Computed values

BiAs2Te3I3 in C2/m
functional: r2SCAN+rVV10
cell volume V: 1220 Å³
number of atoms in the cell: 36

ilmenite cadmium metatitanate
functional: DFT (PBEsol)
cell volume V (hexagonal axes, Z = 6): 350.7 Å³
volume per atom: 11.69 Å³

TaPtSi in Pnma
functional: DFT (PBEsol)
cell volume V (12 atoms): 179.1 Å³

zinc-blende aluminum monophosphide in F-43m
functional: GFN1-xTB (tight binding)
cell volume V: 172.0 Å³
number of formula units Z: 4
volume per atom: 21.50 Å³

IrPd2NiSi2 in P3m1
functional: PET-OMat-S (machine-learned potential)
cell volume V (6 atoms): 86.19 Å³
volume per atom: 14.36 Å³

Ni2SeS in P-6m2
functional: SevenNet-l3i5 (machine-learned potential)
cell volume V: 57.40 Å³
number of atoms in the cell: 4

MgO in P63mc
functional: PET-OMat-S (machine-learned potential)
cell volume V: 245.6 Å³
number of formula units Z: 10

ZrTe2 (zirconium(IV) telluride) in Cmce
functional: r2SCAN+rVV10
cell volume V: 384.5 Å³
number of formula units Z: 4
volume per atom: 32.04 Å³

Th3UO8 in R-3m
functional: r2SCAN+U
cell volume V (hexagonal axes, 36 atoms): 519.1 Å³

MgBe2P2 in P-3m1
functional: hybrid DFT (HSE06)
cell volume V (5 atoms): 70.95 Å³

Ta2SiO7 in P2_1
functional: r2SCAN+rVV10
cell volume V: 245.6 Å³
number of formula units Z: 2

W3Si5C8 in P3m1
functional: PET-OMAD-S (machine-learned potential)
cell volume V (Z = 1): 179.5 Å³

T2-phase Ta5GeB2
functional: DFT (r2SCAN)
cell volume V (32 atoms): 453.4 Å³
volume per atom: 14.17 Å³

Cu16Sb2Si7Se23 in P1
functional: r2SCANh
cell volume V: 1016 Å³
number of atoms in the cell: 48
volume per atom: 21.17 Å³

LiAuGa2 in Fm-3m
functional: SevenNet-0 (machine-learned potential)
cell volume V (16 atoms): 262.2 Å³
volume per atom: 16.39 Å³

Cs2KAc3Te6 in C2/m
functional: DFT (PBEsol)
cell volume V (Z = 2): 1038 Å³